Within r2SCAN+rVV10, trigonal CTe₂Zr₂ (P3̄m1) is found to have a unit cell volume (5 atoms) of 110.1 Å³.

Within r2SCAN0, hexagonal BaMnO₃ (P6₃mc) is found to have a unit cell volume of 134.8 Å³ and a number of formula units Z of 2.

trigonal Ga₆S₃Se₂Te (P3m1) was studied in rev-vdW-DF2, where its unit cell volume (12 atoms) equals 290.7 Å³.

C-type Gd₂O₃ was studied in B3LYP, where its unit cell volume equals 1294 Å³ and its number of formula units Z equals 16.

Within r2SCAN+rVV10, orthorhombic AgGeO₅Sb (Pna2₁) is found to have a volume of the conventional unit cell of 885.8 Å³, a number of atoms in the cell of 64 and a volume per atom of 13.84 Å³.

Within PBE, orthorhombic AgNaSc₂Se₃Te (Pmmm) is found to have a unit cell volume of 184.4 Å³ and a number of formula units Z of 1.

Within PBE, cubic O₄SiTi (F4̄3m) is found to have a volume of the conventional unit cell (Z = 4) of 501.6 Å³ and a volume per atom of 20.90 Å³.

Within r2SCAN, orthorhombic HfPbSe₃ (Amm2) is found to have a unit-cell volume (Z = 2) of 289.7 Å³ and a volume per atom of 28.97 Å³.

Within r2SCAN, hexagonal Cu₂SnTi (P6₃/mmc) is found to have a unit cell volume of 124.6 Å³ and a number of formula units Z of 2.

Within PBE, rhombohedral B₆Sc₂W (R3̄m) is found to have a cell volume V (hexagonal axes) of 250.8 Å³ and a number of formula units Z of 3.

Within WC, cubic C₄Hf₃Mg (Pm3̄m) is found to have a unit cell volume (8 atoms) of 98.19 Å³.

Within PBE, monoclinic LiS₂Sb (P2₁/m) is found to have a volume of the conventional unit cell (8 atoms) of 175.5 Å³ and a volume per atom of 21.94 Å³.